DFT results

compound & symmetry & method & enthalpy of formation [eV atom⁻¹] \\
\hline
Hf3RuIr2 & Cmmm & DFT (r2SCAN) & -0.91 \\